Computed values

r2SCAN+rVV10 run on VMgAgO4 (space group Cmcm, No. 63) finished: magnetization M = 0.00 μB/atom
DFT-r2SCAN run on KPdF3 (space group Pm-3m) finished: magnetization M = 0.40 μB/atom